Simulation summary

ZnBeSe2 (Pmc21, no. 26) / DFT-r2SCAN / calculated band gap: 2.98 eV